DFT results

Compound	Space group	Functional	Result
La<sub>2</sub>GeMoN<sub>4</sub>	P-6m2, No. 187	PBE	conventional cell volume 116.5 Å³; number of formula units Z 1
Sc2SbAsO6	R3m	HSE06	conventional cell volume (hexagonal axes) 441.2 Å³; number of formula units Z 3
CaZrNi<sub>2</sub>Bi<sub>2</sub>	I-42d, No. 122	r2SCAN+rVV10	conventional cell volume (Z = 4) 505.4 Å³
GeSi11	Cm	PBEsol	conventional cell volume (24 atoms) 485.7 Å³
SrO	P6<sub>3</sub>/mmc, No. 194	r²SCAN	conventional cell volume (Z = 2) 68.07 Å³; volume per atom 17.02 Å³
Ta5NbCN2	P3m1	SCAN	conventional cell volume 120.8 Å³; number of atoms in the cell 9; volume per atom 13.42 Å³
BeCr2O4	Pnma	r2SCAN+U	conventional cell volume 253.7 Å³; number of atoms in the cell 28
ScB<sub>2</sub>N<sub>3</sub>	C2/m, No. 12	PBE	conventional cell volume (Z = 4) 219.1 Å³